DFT results

* NaAg(CO3)2 in I4/mmm: r2SCAN unit cell volume (40 atoms) 807.2 Å³
* Zn7Ni8CrO16 in C2/m: r2SCAN+U volume of the conventional unit cell (64 atoms) 608.0 Å³, volume per atom 9.500 Å³